Computed values

Task: estimate the DFT (r2SCAN) result for DyCuS2 (Pnma).
Answer: average on-site harmonic force constant for dysprosium 133 N/m, average on-site harmonic force constant for copper 49 N/m and average on-site harmonic force constant for sulfur 124 N/m

Q: What does DFT-LDA give for a Ni$_{3}$Y$_{2}$B$_{6}$(010) slab (No. 65) (8.6 Å thick film)?
A: The electronic density of states near the Fermi level (within about 0.2 eV) is 0.553 states/eV per atom.

Task: estimate the revPBE+D3 result for samarium chromite (No. 62).
Answer: ΔE$_{f}$ -2.74 eV/atom

Task: estimate the DFT (r2SCAN) result for DyPd2Ge (Pnma).
Answer: dysprosium 5d density of states at the Fermi energy per eV per dysprosium atom 0.41, palladium 4d density of states at the Fermi energy per eV per palladium atom 0.15, germanium 4s density of states at the Fermi energy per eV per germanium atom 0.016 and germanium 4p density of states at the Fermi energy per eV per germanium atom 0.34